Simulation summary

tetragonal PbWO$_{4}$ | optB88-vdW | cell volume V 367.0 Å³ | number of atoms in the cell 24